Calculated properties

DFT-r2SCAN predicts that La2CoAgIn in P4/mmm has a plasma frequency ω_p of 3.46 eV, a v_F,rms of 3.85 ×10⁵ m/s, a product of electrical resistivity ρ and carrier mean free path λ of 18.2 ×10⁻¹⁶ Ω m², a minimum plasma frequency of 2.80 eV, a largest principal plasma frequency of 3.75 eV and a ρ × λ (best axis) of 16.1 ×10⁻¹⁶ Ω m².
DFT-r2SCAN gives orthorhombic Ta₄W₃Pt in Pmmm, no. 47 a plasma frequency ω_p of 4.48 eV, a v_F,rms of 4.99 ×10⁵ m/s, a product of electrical resistivity ρ and carrier mean free path λ of 13.3 ×10⁻¹⁶ Ω m², a minimum plasma frequency of 4.30 eV, a largest principal plasma frequency of 4.63 eV and a ρ × λ (best axis) of 11.8 ×10⁻¹⁶ Ω m².
DFT-r2SCAN predicts that orthorhombic SrRhO₃ in Cmcm, no. 63 has a plasma frequency ω_p of 1.65 eV, a v_F,rms of 2.11 ×10⁵ m/s, a product of electrical resistivity ρ and carrier mean free path λ of 43.5 ×10⁻¹⁶ Ω m², a minimum plasma frequency of 0.47 eV, a largest principal plasma frequency of 2.21 eV and a ρ × λ (best axis) of 29.8 ×10⁻¹⁶ Ω m².
DFT-r2SCAN gives YNi3 in R-3m a plasma frequency ω_p of 2.76 eV, a v_F,rms of 2.46 ×10⁵ m/s, a product of electrical resistivity ρ and carrier mean free path λ of 17.6 ×10⁻¹⁶ Ω m², a minimum plasma frequency of 2.42 eV, a largest principal plasma frequency of 2.91 eV and a ρ × λ (best axis) of 16.4 ×10⁻¹⁶ Ω m².
DFT-r2SCAN predicts that CaPdAgIn in F-43m has a plasma frequency ω_p of 6.73 eV, a v_F,rms of 9.35 ×10⁵ m/s and a product of electrical resistivity ρ and carrier mean free path λ of 10.4 ×10⁻¹⁶ Ω m².
DFT-r2SCAN gives hexagonal Ti₃CoAl₃Si₂ in P6̄2m, no. 189 a plasma frequency ω_p of 2.75 eV, a v_F,rms of 2.96 ×10⁵ m/s, a product of electrical resistivity ρ and carrier mean free path λ of 21.2 ×10⁻¹⁶ Ω m², a minimum plasma frequency of 2.66 eV, a largest principal plasma frequency of 2.92 eV and a ρ × λ (best axis) of 15.5 ×10⁻¹⁶ Ω m².
DFT-r2SCAN gives monoclinic BaMg₉Zn₃ in C2/m, no. 12 a plasma frequency ω_p of 4.17 eV, a v_F,rms of 6.43 ×10⁵ m/s, a product of electrical resistivity ρ and carrier mean free path λ of 20.0 ×10⁻¹⁶ Ω m², a minimum plasma frequency of 3.58 eV, a largest principal plasma frequency of 5.01 eV and a ρ × λ (best axis) of 14.9 ×10⁻¹⁶ Ω m².
DFT-r2SCAN predicts that trigonal Fe₅Si in P3̄m1, no. 164 has a plasma frequency ω_p of 5.19 eV, a v_F,rms of 4.34 ×10⁵ m/s, a product of electrical resistivity ρ and carrier mean free path λ of 10.3 ×10⁻¹⁶ Ω m², a minimum plasma frequency of 4.19 eV, a largest principal plasma frequency of 5.63 eV and a ρ × λ (best axis) of 9.00 ×10⁻¹⁶ Ω m².
DFT-r2SCAN predicts that orthorhombic CuCoTiS₄ in Imma, no. 74 has a plasma frequency ω_p of 0.46 eV, a v_F,rms of 2.29 ×10⁵ m/s, a product of electrical resistivity ρ and carrier mean free path λ of 574 ×10⁻¹⁶ Ω m², a minimum plasma frequency of 0.25 eV, a largest principal plasma frequency of 0.66 eV and a ρ × λ (best axis) of 298 ×10⁻¹⁶ Ω m².
DFT-r2SCAN predicts that NiRhAs in Pnma has a plasma frequency ω_p of 2.86 eV, a v_F,rms of 4.00 ×10⁵ m/s, a product of electrical resistivity ρ and carrier mean free path λ of 25.5 ×10⁻¹⁶ Ω m², a minimum plasma frequency of 2.69 eV, a largest principal plasma frequency of 3.07 eV and a ρ × λ (best axis) of 20.8 ×10⁻¹⁶ Ω m².
DFT-r2SCAN predicts that SrPd2 in P63/mmc has a plasma frequency ω_p of 2.41 eV, a v_F,rms of 4.57 ×10⁵ m/s, a product of electrical resistivity ρ and carrier mean free path λ of 42.2 ×10⁻¹⁶ Ω m², a minimum plasma frequency of 1.89 eV, a largest principal plasma frequency of 2.64 eV and a ρ × λ (best axis) of 36.6 ×10⁻¹⁶ Ω m².
DFT-r2SCAN predicts that monoclinic Ca₂HfTiAs₄ in P2/m, no. 10 has a plasma frequency ω_p of 2.07 eV, a v_F,rms of 4.78 ×10⁵ m/s, a product of electrical resistivity ρ and carrier mean free path λ of 57.1 ×10⁻¹⁶ Ω m², a minimum plasma frequency of 1.78 eV, a largest principal plasma frequency of 2.31 eV and a ρ × λ (best axis) of 46.7 ×10⁻¹⁶ Ω m².
r2SCAN+rVV10 predicts that cubic Eu₃PbN in Pm3̄m, no. 221 has a plasma frequency ω_p of 1.92 eV, a v_F,rms of 1.39 ×10⁵ m/s, a product of electrical resistivity ρ and carrier mean free path λ of 24.4 ×10⁻¹⁶ Ω m² and a current spin polarisation P of 17 %.
DFT-r2SCAN predicts that monoclinic Ti₂Nb₄C₃P₃ in C2/c, no. 15 has a plasma frequency ω_p of 3.54 eV, a v_F,rms of 5.12 ×10⁵ m/s, a product of electrical resistivity ρ and carrier mean free path λ of 20.8 ×10⁻¹⁶ Ω m², a minimum plasma frequency of 3.48 eV, a largest principal plasma frequency of 3.65 eV and a ρ × λ (best axis) of 20.6 ×10⁻¹⁶ Ω m².
DFT-r2SCAN predicts that monoclinic Sr₂GaAl₂ in C2/m, no. 12 has a plasma frequency ω_p of 2.59 eV, a v_F,rms of 3.95 ×10⁵ m/s, a product of electrical resistivity ρ and carrier mean free path λ of 30.6 ×10⁻¹⁶ Ω m², a minimum plasma frequency of 1.62 eV, a largest principal plasma frequency of 3.42 eV and a ρ × λ (best axis) of 18.6 ×10⁻¹⁶ Ω m².
DFT-r2SCAN predicts that orthorhombic CaCuSn in Pnma, no. 62 has a plasma frequency ω_p of 3.84 eV, a v_F,rms of 5.31 ×10⁵ m/s, a product of electrical resistivity ρ and carrier mean free path λ of 18.9 ×10⁻¹⁶ Ω m², a minimum plasma frequency of 3.11 eV, a largest principal plasma frequency of 4.70 eV and a ρ × λ (best axis) of 12.7 ×10⁻¹⁶ Ω m².
DFT-r2SCAN predicts that tetragonal Sr₂Mg₃Zn₄Al in P4̄m2, no. 115 has a plasma frequency ω_p of 4.83 eV, a v_F,rms of 6.20 ×10⁵ m/s, a product of electrical resistivity ρ and carrier mean free path λ of 14.2 ×10⁻¹⁶ Ω m², a minimum plasma frequency of 3.38 eV, a largest principal plasma frequency of 5.41 eV and a ρ × λ (best axis) of 11.4 ×10⁻¹⁶ Ω m².
DFT-r2SCAN predicts that tetragonal Nb₄NiB in P4/mcc, no. 124 has a plasma frequency ω_p of 2.59 eV, a v_F,rms of 2.68 ×10⁵ m/s, a product of electrical resistivity ρ and carrier mean free path λ of 21.1 ×10⁻¹⁶ Ω m², a minimum plasma frequency of 2.21 eV, a largest principal plasma frequency of 3.22 eV and a ρ × λ (best axis) of 14.3 ×10⁻¹⁶ Ω m².
DFT-r2SCAN gives orthorhombic V₃Ir₃Pt₂ in Immm, no. 71 a plasma frequency ω_p of 4.25 eV, a v_F,rms of 3.91 ×10⁵ m/s, a product of electrical resistivity ρ and carrier mean free path λ of 11.9 ×10⁻¹⁶ Ω m², a minimum plasma frequency of 3.24 eV, a largest principal plasma frequency of 4.85 eV and a ρ × λ (best axis) of 9.00 ×10⁻¹⁶ Ω m².
DFT-r2SCAN predicts that orthorhombic Pd₈Bi₄S in Pmm2, no. 25 has a plasma frequency ω_p of 3.45 eV, a v_F,rms of 4.11 ×10⁵ m/s, a product of electrical resistivity ρ and carrier mean free path λ of 18.5 ×10⁻¹⁶ Ω m², a minimum plasma frequency of 1.77 eV, a largest principal plasma frequency of 4.36 eV and a ρ × λ (best axis) of 11.9 ×10⁻¹⁶ Ω m².
DFT-r2SCAN predicts that trigonal Li₃MgHg₂ in P3̄m1, no. 164 has a plasma frequency ω_p of 6.28 eV, a v_F,rms of 9.59 ×10⁵ m/s, a product of electrical resistivity ρ and carrier mean free path λ of 12.4 ×10⁻¹⁶ Ω m², a minimum plasma frequency of 5.17 eV, a largest principal plasma frequency of 6.77 eV and a ρ × λ (best axis) of 11.0 ×10⁻¹⁶ Ω m².
DFT-r2SCAN predicts that CaMg6Al in Amm2 has a plasma frequency ω_p of 5.15 eV, a v_F,rms of 7.33 ×10⁵ m/s, a product of electrical resistivity ρ and carrier mean free path λ of 14.3 ×10⁻¹⁶ Ω m², a minimum plasma frequency of 4.97 eV, a largest principal plasma frequency of 5.35 eV and a ρ × λ (best axis) of 13.1 ×10⁻¹⁶ Ω m².
DFT-r2SCAN gives tetragonal Sr₂Pt₄As₃ in I4̄m2, no. 119 a plasma frequency ω_p of 3.05 eV, a v_F,rms of 3.61 ×10⁵ m/s, a product of electrical resistivity ρ and carrier mean free path λ of 22.9 ×10⁻¹⁶ Ω m², a minimum plasma frequency of 1.66 eV, a largest principal plasma frequency of 3.55 eV and a ρ × λ (best axis) of 17.2 ×10⁻¹⁶ Ω m².
DFT-r2SCAN gives monoclinic EuThPd₂ in P2₁/m, no. 11 a plasma frequency ω_p of 2.95 eV, a v_F,rms of 3.36 ×10⁵ m/s, a product of electrical resistivity ρ and carrier mean free path λ of 20.5 ×10⁻¹⁶ Ω m², a minimum plasma frequency of 2.45 eV, a largest principal plasma frequency of 3.36 eV and a ρ × λ (best axis) of 15.9 ×10⁻¹⁶ Ω m².
DFT-r2SCAN predicts that BaSrCu2P2 in P-3m1 has a plasma frequency ω_p of 1.29 eV, a v_F,rms of 3.43 ×10⁵ m/s, a product of electrical resistivity ρ and carrier mean free path λ of 112 ×10⁻¹⁶ Ω m², a minimum plasma frequency of 0.66 eV, a largest principal plasma frequency of 1.50 eV and a ρ × λ (best axis) of 86.1 ×10⁻¹⁶ Ω m².
DFT-r2SCAN gives tetragonal Sr₂Pd₄PtSn₃ in P4̄m2, no. 115 a plasma frequency ω_p of 4.86 eV, a v_F,rms of 6.26 ×10⁵ m/s, a product of electrical resistivity ρ and carrier mean free path λ of 13.3 ×10⁻¹⁶ Ω m², a minimum plasma frequency of 3.53 eV, a largest principal plasma frequency of 5.40 eV and a ρ × λ (best axis) of 11.0 ×10⁻¹⁶ Ω m².
DFT-r2SCAN gives monoclinic Sc₈Ni₂Ag in C2/m, no. 12 a plasma frequency ω_p of 1.75 eV, a v_F,rms of 1.80 ×10⁵ m/s, a product of electrical resistivity ρ and carrier mean free path λ of 32.0 ×10⁻¹⁶ Ω m², a minimum plasma frequency of 0.90 eV, a largest principal plasma frequency of 2.54 eV and a ρ × λ (best axis) of 16.7 ×10⁻¹⁶ Ω m².
DFT-r2SCAN predicts that SrAuScS3 in P21/m has a plasma frequency ω_p of 0.29 eV, a v_F,rms of 2.36 ×10⁵ m/s, a minimum plasma frequency of 0.05 eV, a largest principal plasma frequency of 0.46 eV and a ρ × λ (best axis) of 689 ×10⁻¹⁶ Ω m².
DFT-r2SCAN gives tetragonal TiW₆Cr in P4/mmm, no. 123 a plasma frequency ω_p of 5.76 eV, a v_F,rms of 7.33 ×10⁵ m/s, a product of electrical resistivity ρ and carrier mean free path λ of 12.2 ×10⁻¹⁶ Ω m², a minimum plasma frequency of 5.69 eV, a largest principal plasma frequency of 5.91 eV and a ρ × λ (best axis) of 11.5 ×10⁻¹⁶ Ω m².
DFT-r2SCAN predicts that cubic Ti₃V₃C in Fd3̄m, no. 227 has a plasma frequency ω_p of 1.71 eV, a v_F,rms of 1.24 ×10⁵ m/s, a product of electrical resistivity ρ and carrier mean free path λ of 24.3 ×10⁻¹⁶ Ω m² and a current spin polarisation P of -32 %.
DFT-r2SCAN gives orthorhombic Y₂Au₃Ga₅ in Cmc2₁, no. 36 a plasma frequency ω_p of 3.55 eV, a v_F,rms of 5.72 ×10⁵ m/s, a product of electrical resistivity ρ and carrier mean free path λ of 24.2 ×10⁻¹⁶ Ω m², a minimum plasma frequency of 2.26 eV, a largest principal plasma frequency of 4.80 eV and a ρ × λ (best axis) of 13.1 ×10⁻¹⁶ Ω m².
DFT-r2SCAN predicts that tetragonal Sc₄TiN₄ in I4/m, no. 87 has a plasma frequency ω_p of 3.07 eV, a v_F,rms of 3.80 ×10⁵ m/s, a product of electrical resistivity ρ and carrier mean free path λ of 22.3 ×10⁻¹⁶ Ω m², a minimum plasma frequency of 2.28 eV, a largest principal plasma frequency of 3.40 eV and a ρ × λ (best axis) of 20.1 ×10⁻¹⁶ Ω m².